Calculated properties

SbNF10 (P4/n, #85) | r²SCAN+rVV10 | unit cell volume (Z = 2) 315.8 Å³